Calculated properties

Within r²SCAN, PbBi₂S₄ (R3̄m) is found to have a magnetic moment of 0.00 μB/formula unit.

Within r²SCAN, L12 TaCo3 (Pm-3m) is found to have a net magnetic moment of 1.82 μB per formula unit.